Computed values

With r²SCAN, we obtain for Pd2AsTe in P-6m2, No. 187 a c13 of 94.60 GPa, a c33 of 155.6 GPa, a c44 of 20.77 GPa, a VRH Poisson's ratio of 0.413, an isotropic aggregate VP of 4.079 km/s and a shear sound speed (polycrystalline) of 1.568 km/s.
With r²SCAN, we obtain for CoPtCu2Al4 in P4mm (remark: doubtful: it relaxed to a cell whose proportions differ from the given one's by over 8%) a c13 of 133.4 GPa, a c33 of 224.8 GPa, a c44 of 110.4 GPa, a highest spin moment of any atom of 1.018 μ_B, an orbital magnetic moment μL of the most magnetic species of 0.027 μ_B and a VRH Poisson's ratio of 0.331.
With vdW-DF2, we obtain for Al6N5Sb in R3, No. 146 a c13 of 59.38 GPa, a c33 of 236.2 GPa, a c44 of 67.12 GPa, a VRH Poisson's ratio of 0.244, an isotropic aggregate VP of 7.827 km/s and a shear sound speed (polycrystalline) of 4.554 km/s.
Calculations on CdZn6Se7 in R3m with GGA-PBEsol yield a c13 of 38.80 GPa, a c33 of 114.4 GPa, a c44 of 22.26 GPa, a VRH Poisson's ratio of 0.318, an isotropic aggregate VP of 4.229 km/s and a shear sound speed (polycrystalline) of 2.186 km/s.
Calculations on PbCuLa3S7 in P6_3, No. 173 with GGA-PBEsol yield a c13 of 45.05 GPa, a c33 of 72.50 GPa, a c44 of 31.04 GPa, a VRH Poisson's ratio of 0.290, an isotropic aggregate VP of 4.216 km/s and a shear sound speed (polycrystalline) of 2.294 km/s.
Calculations on YAgCa2 in P4mm, No. 99 with GGA-PBEsol yield a c13 of 20.42 GPa, a c33 of 48.83 GPa, a c44 of 19.15 GPa, a direction-averaged Drude plasma frequency of 2.812 eV, a Drude ħω_p (ab-plane component) of 2.565 eV and an unscreened plasma frequency along c of 3.249 eV.
Calculations on ZnLiNaSe2 in P3m1, No. 156 with LDA yield a c13 of 21.23 GPa, a c33 of 55.49 GPa, a c44 of 19.25 GPa, a VRH Poisson's ratio of 0.269, an isotropic aggregate VP of 4.025 km/s and a shear sound speed (polycrystalline) of 2.262 km/s.
Calculations on Zn4CdS2Te3 in R3m, No. 160 with GGA-PBEsol yield a c13 of 34.26 GPa, a c33 of 102.7 GPa, a c44 of 19.83 GPa, a VRH Poisson's ratio of 0.315, an isotropic aggregate VP of 4.030 km/s and a shear sound speed (polycrystalline) of 2.093 km/s.
With GGA-PBEsol, we obtain for zinc diphosphide in I4_122, No. 98 a c13 of 43.51 GPa, a c33 of 145.6 GPa, a c44 of 57.55 GPa and a VRH Poisson's ratio of 0.243.
Calculations on Ga3Fe4 in I4/mmm, No. 139 with GGA-PBEsol yield a c13 of 129.1 GPa, a c33 of 197.6 GPa, a c44 of 96.03 GPa, a highest spin moment of any atom of 2.312 μ_B, a VRH Poisson's ratio of 0.325 and an isotropic aggregate VP of 5.300 km/s.
With GGA-PBEsol, we obtain for In2GaAl2N5 in R3m a c13 of 89.42 GPa, a c33 of 354.6 GPa, a c44 of 64.18 GPa, a VRH Poisson's ratio of 0.296, an empirically estimated Vickers hardness of 11.80 GPa and an isotropic aggregate VP of 6.949 km/s.
Calculations on TaKSe2 in P6_3/mmc, No. 194 with optB88-vdW yield a c13 of 32.75 GPa, a c33 of 128.0 GPa, a c44 of 40.13 GPa, a VRH Poisson's ratio of 0.235, an isotropic aggregate VP of 4.152 km/s and a shear sound speed (polycrystalline) of 2.444 km/s.
Calculations on Mo3Ti in P4/mmm, No. 123 with GGA-PBEsol yield a c13 of 157.2 GPa, a c33 of 401.6 GPa, a c44 of 66.76 GPa, a VRH Poisson's ratio of 0.345, an isotropic aggregate VP of 6.163 km/s and a shear sound speed (polycrystalline) of 2.999 km/s.
With r²SCAN, we obtain for AlTa in P6_3/mmc, No. 194 a c13 of 80.79 GPa, a c33 of 334.2 GPa, a c44 of 111.7 GPa, a VRH Poisson's ratio of 0.243, an isotropic aggregate VP of 5.486 km/s and a shear sound speed (polycrystalline) of 3.195 km/s.
With vdW-DF3-opt2, we obtain for Ba2SrCl6 in P-62m a c13 of 27.92 GPa, a c33 of 58.29 GPa, a c44 of 21.94 GPa, a VRH Poisson's ratio of 0.298, an isotropic aggregate VP of 4.112 km/s and a shear sound speed (polycrystalline) of 2.205 km/s.
With HSE, we obtain for In2ZnSc in P4/mmm, No. 123 a c13 of 42.56 GPa, a c33 of 129.1 GPa, a c44 of 47.83 GPa, a VRH Poisson's ratio of 0.233, an isotropic aggregate VP of 4.406 km/s and a shear sound speed (polycrystalline) of 2.599 km/s.
Calculations on SrBaSbBr in R3m, No. 160 with GGA-PBEsol yield a c13 of 16.94 GPa, a c33 of 26.86 GPa, a c44 of 15.48 GPa, a VRH Poisson's ratio of 0.270, an isotropic aggregate VP of 2.963 km/s and a shear sound speed (polycrystalline) of 1.664 km/s.
Calculations on Au2ScSb in I4/mmm, No. 139 with GGA-PBEsol yield a c13 of 99.36 GPa, a c33 of 149.1 GPa, a c44 of 18.59 GPa, a direction-averaged Drude plasma frequency of 5.864 eV, a Drude ħω_p (ab-plane component) of 5.212 eV and an unscreened plasma frequency along c of 6.987 eV.